B5P2AsSb2 (R3m) was studied in r2SCAN, where its density equals 4.931 g/cc, its mean nearest-neighbour distance equals 2.055 Å, its lattice parameter a equals 3.457 Å, its c lattice constant equals 84.79 Å and its average distance from the B site to its 4 nearest neighbors equals 2.120 Å.

Within r2SCAN, trigonal Ca$_3$Ga$_3$Si$_2$NbO$_{14}$ (P321) is found to have a volume per atom of 12.3 Å³/atom.

Within r²SCAN+rVV10, the (100) anti-Th3P4-type Y$_4$Sb$_3$ surface (terminated by a half layer of Sb over 2 Y) is found to have a work function Φ of 3.53 eV.

Within r²SCAN with HSE06 band edges, Li on Mg's site in Mg4P6N12S (I-43m) (in the growth that favours it most) (remark: further charges may be stable) is found to have a formation energy (charge 0, Fermi level at VBM) of 1.91 eV and a formation energy (charge -1, Fermi level at VBM) of 3.38 eV.

Within r2SCAN, tetragonal Al$_2$SiSe (I$\bar{4}$2d) (temperature: 300 K) is found to have a κ$_L$ along a in a single 100 nm grain of 8.8 W/m-K, an intragrain lattice thermal conductivity along b for a grain size of 100 nm of 8.8 W/m-K and a lattice thermal conductivity κ$_L$ of an individual 100 nm crystallite along the c axis of 7.8 W/m-K.

TiWNi14 (P4/mmm) was studied in r²SCAN with spin–orbit coupling, where its magnetization due to electron spin equals 0.31 T.

triclinic MoNa$_4$O$_2$N$_2$ (P$\bar{1}$) was studied in r2SCAN, where its maximum polar LO phonon wavenumber equals 935 cm⁻¹.

La2RuSe (P4mm) was studied in r²SCAN+rVV10, where its volume per atom equals 27.6 Å³/atom.